At the DFT-HSE06 level, Pb substituting for Si (Pb_Si) in SiN1.333 glass (site average) (remark: this method missed its lab check in oxides; a learned potential made the glass; only 1 of 6 sites gave a value) shows a 0 → +1 charge transition level above the valence band top, atoms fixed in the relaxed structure of charge state 0 of -0.29 eV and a vertical (Franck–Condon) 0 → +1 transition level below the CBM of 4.20 eV. According to r2SCAN+rVV10, Cmmm Nb5B6(010) on I4/mmm Ca4Sb2O(001) has a minimum interfacial distance of 2.81 Å and an interface dipole potential step ΔV of 1.29 eV. At the DFT-r2SCAN level, Y7In (Fm-3m) shows a shortest Y–In bond length of 3.54 Å and an Y–Y nearest-neighbor distance of 3.54 Å. According to DFT-HSE06, the (1 0 0) facet of cubic BaSnO3 (SnO2 termination above BaO, from the bulk band edges) has a surface electron affinity χ of 4.1 eV. In the lab, BaSnO3 (Pm-3m) shows a surface electron affinity of 3.91 eV. At the DFT-HSE06 level, CaMnSe2 (calcium manganese selenide) (R-3m) shows a calculated bandgap energy of 2.8 eV. At the r2SCAN+D3(BJ) level, InGa7Se5S3 (P3m1) shows an a of 3.725 Å and a c lattice constant of 31.92 Å. According to r2SCAN+rVV10, PdBiSb (palladium bismuth antimonide) (F-43m) has a 4d-projected electron count per Pd site in the occupied bands of 9.3, an occupied Pd 4d band center relative to the Fermi level of -3.57 eV, a 6s-projected electron count per Bi site in the occupied bands of 1.9, an occupied Bi 6s band center relative to the Fermi level of -11.01 eV, a 6p-projected electron count per Bi site in the occupied bands of 2.9 and an occupied Bi 6p band center relative to the Fermi level of -3.69 eV. At the DFT-r2SCAN level, LaZnSbO (R-3m) shows a convex hull distance ΔE_hull of 79 meV atom⁻¹, a cohesive energy of the solid of 4.56 eV per atom, a calculated density of 6.42 g/cm³ and a formation energy with SOC of -1.867 eV per atom. According to DFT-r2SCAN, Ca2Rh3GaGe4 (calcium rhodium gallium germanide) (P-4m2) has a hyperbolic bandwidth of 0.00 eV and a ⟨ε_2^inter⟩ (800–2500 nm) of 39. According to DFT-r2SCAN, amorphous Ti45Ni32Ta23 (remark: a learned potential made the glass) has a mass density (ρ) of 8.970 g/cm³, an average coordination number Z of 12.523, a bond length averaged over all bonds of 2.795 Å and an energy of formation of -0.121 eV per atom. According to r2SCAN+rVV10 shifted to the HSE06 gap, C16H20CuN14 (P-1) has a refractive index for 589 nm light polarised at an angle of 44° to the b-axis of 1.58, an index of refraction at 42° to the a-axis for a wavelength of 589 nm of 1.70 and a n(589 nm) at 22° from c of 2.05. According to DFT-r2SCAN, Ca3Pd2Au4 (C2/m) has a (ρλ)_max (worst transport axis) of 33.7 ×10⁻¹⁶ Ω m².